DFT-r2SCAN predicts that InNi₉Sb₂ (space group P4/mmm) has an E_f of -0.10 eV per atom.

AM05 predicts that VAlSr₂O₆ (space group Fm3̄m) has an E_f of -3.06 eV per atom.

DFT-r2SCAN predicts that W₂MoN₃ (space group R32) has an E_f of -0.25 eV per atom.

DFT-r2SCAN predicts that FeAlSr₂O₆ (space group Fm3̄m) (remark: not the ground state) has an E_f of -2.61 eV per atom.

DFT-PBEsol gives Sc4TaP3N2 (space group Imm2) an E_f of -1.36 eV per atom.

DFT-r2SCAN predicts that Ag₂Ti₃Ge₃ (space group Pmmn) has an E_f of -0.44 eV per atom.

DFT-PBEsol gives BaSrCa2As2O (space group I4mm) an E_f of -1.77 eV per atom.

r2SCAN+rVV10 gives AlAs an E_f of -0.61 eV per atom. As measured, it has a formation enthalpy of -120 kJ/mol.

DFT-HSE06 predicts that InSc₃S₆ (space group C2/c) has an E_f of -1.74 eV per atom.

DFT-r2SCAN predicts that AlLa₃S₆ (space group P3m1) has an E_f of -1.94 eV per atom.

vdW-DF-cx gives NdLi₂CsAs₂ (space group P3̄m1) an E_f of -0.91 eV per atom.

DFT (LDA) predicts that OsCsF₆ (space group R3̄m) has an E_f of -2.37 eV per atom.